Simulation summary

[r²SCAN] CoSc2 (I4/mcm): log moment slope with log volume = 5.23, hydrostatic bulk modulus = 74.9 GPa
[r²SCAN] Cu4IrZr5 (P4/mmm): log moment slope with log volume = 0.62, hydrostatic bulk modulus = 137 GPa
[r²SCAN] PtNi (C2/m): log moment slope with log volume = 0.78, hydrostatic bulk modulus = 224 GPa
[r2SCAN+U] BiCoFeO5 (Pbam): log moment slope with log volume = 0.32, hydrostatic bulk modulus = 159 GPa
[r²SCAN] Fe2Y2Si2B (C2/m): log moment slope with log volume = 4.57, hydrostatic bulk modulus = 100 GPa
[r²SCAN] PdMnZr2 (P4/mmm): log moment slope with log volume = 1.11, hydrostatic bulk modulus = 108 GPa
[r²SCAN] AlNi9Ti2 (P4/mmm): log moment slope with log volume = 2.02, hydrostatic bulk modulus = 210 GPa
[r²SCAN] Zn3Ru (I4/mmm): log moment slope with log volume = 2.14, hydrostatic bulk modulus = 151 GPa
[r²SCAN] Sn4FeMg (I4/mcm): log moment slope with log volume = 1.39, hydrostatic bulk modulus = 56.0 GPa
[r²SCAN] IrLa3 (Cmcm): log moment slope with log volume = 5.24, hydrostatic bulk modulus = 24.4 GPa
[r²SCAN] Co4La2Ge3As (P4mm): log moment slope with log volume = 1.31, hydrostatic bulk modulus = 108 GPa
[r²SCAN] ZnNiCe (P-62m): log moment slope with log volume = 9.86, hydrostatic bulk modulus = 83.8 GPa
[r²SCAN] Pt4Pd3Ni (C2/m): log moment slope with log volume = 2.56, hydrostatic bulk modulus = 220 GPa
[r²SCAN] ZrTaCo4 (F-43m): log moment slope with log volume = 1.56, hydrostatic bulk modulus = 200 GPa
[r2SCAN+U] Mn4La3SrO12 (Im-3m): log moment slope with log volume = 0.33, hydrostatic bulk modulus = 187 GPa
[r²SCAN] CoNi2Pt (I-4m2): log moment slope with log volume = 0.64
[r²SCAN] RhFeLa2Ge4 (Amm2): log moment slope with log volume = 0.63, hydrostatic bulk modulus = 93.6 GPa
[r²SCAN] Ir5Co3 (C2/c): log moment slope with log volume = 1.19, hydrostatic bulk modulus = 293 GPa
[r²SCAN] IrSr6Ba2 (Fm-3m): log moment slope with log volume = -1.01, hydrostatic bulk modulus = 11.5 GPa
[r2SCAN+U] Ag2FeB2O6 (P-1): log moment slope with log volume = 0.06, hydrostatic bulk modulus = 110 GPa
[r²SCAN] ZnIrMnV (F-43m): log moment slope with log volume = 1.42
[r²SCAN] GaV6P (Pm-3): log moment slope with log volume = 0.04, hydrostatic bulk modulus = 200 GPa
[r²SCAN] VPd5Ag2 (I4/mmm): log moment slope with log volume = 1.50, hydrostatic bulk modulus = 156 GPa
[r²SCAN] PtFe3 (Immm): log moment slope with log volume = 0.40, hydrostatic bulk modulus = 197 GPa
[r²SCAN] AuTi4C2S (P-6m2): log moment slope with log volume = 2.90, hydrostatic bulk modulus = 176 GPa
[r²SCAN] ScCu6O8 (Fm-3m): log moment slope with log volume = 0.46, hydrostatic bulk modulus = 152 GPa
[r²SCAN] AgCu4Gd (F-43m): log moment slope with log volume = 0.05, hydrostatic bulk modulus = 117 GPa
[r2SCAN+U] perovskite thulium orthochromite (remark: 4f moments left out): log moment slope with log volume = 0.25, hydrostatic bulk modulus = 214 GPa
[r²SCAN] MnZnS2 (P3m1): log moment slope with log volume = 0.19, hydrostatic bulk modulus = 68.0 GPa
[r2SCAN+rVV10] Bi2MnSr (I4/mmm): log moment slope with log volume = 0.18, hydrostatic bulk modulus = 36.9 GPa
[r²SCAN] Cu4Pd4Fe (I4/mmm): log moment slope with log volume = 0.17, hydrostatic bulk modulus = 172 GPa
[r²SCAN] IrNiCoTa (Pmmm): log moment slope with log volume = 2.38, hydrostatic bulk modulus = 266 GPa